According to r2SCAN, MgZrZn$_{10}$ (Pmmm, #47) has a second-order elastic constant C$_{11}$ of 206 GPa, a second-order elastic constant C$_{12}$ of 55.3 GPa, a second-order elastic constant C$_{13}$ of 48.3 GPa, a second-order elastic constant C$_{22}$ of 163 GPa, a second-order elastic constant C$_{23}$ of 60.3 GPa and a second-order elastic constant C$_{33}$ of 160 GPa.
At the HSE06 level, Ge (Cmcm) shows a computed bandgap energy of 0.35 eV.
According to PBE0, tetragonal CsAuBr3 perovskite (No. 139) (on the r2SCAN+rVV10 structure) has a computed smallest valence-to-conduction band separation at the same k-point of 1.31 eV. When CsAuBr3 (I4/mmm) is measured, the optical gap is 1.6 eV (distorted perovskite, optical reflectivity).
At the r2SCAN + spin-orbit coupling level, CoNi$_{2}$B (Cmcm, #63) shows a spin magnetisation of 0.64 T.
At the HSE06 level, C$_{24}$H$_{16}$CoN$_{10}$Se$_{2}$ (P$\bar{1}$, #2) shows a computed smallest valence-to-conduction band separation at the same k-point of 2.87 eV.
At the r2SCAN and r2SCAN+rVV10 level, Ag$_{3}$VSe$_{4}$ (P$\bar{4}$3m, #215) shows a largest linear electro-optic coefficient of 0.54 pm/V, a maximum electro-optic figure of merit n³r of 8.46 pm/V, a maximum electro-optic figure of merit n³r/ε (ε along the field) of 1.24 pm/V and a refractive index (RI) of 2.497.
At the r2SCAN level, In$_{3}$O$_{3}$N (R$\bar{3}$m, #166) shows an optical dielectric constant of 5.25, an ionic permittivity of 7.39, a refractive index (RI) of 2.29, a birefringence of 0.055, a R (below E$_{g}$) of 0.154 and an α$_{e}$ of 13.4 Å³ per formula unit.
According to r2SCAN, TlAgV$_{2}$O$_{6}$ (C2/c, #15) has a second-order elastic constant C$_{11}$ of 59.2 GPa, a second-order elastic constant C$_{12}$ of 37.9 GPa, a second-order elastic constant C$_{13}$ of 37.0 GPa, a second-order elastic constant C$_{22}$ of 51.2 GPa, a second-order elastic constant C$_{23}$ of 30.2 GPa and a second-order elastic constant C$_{33}$ of 100 GPa.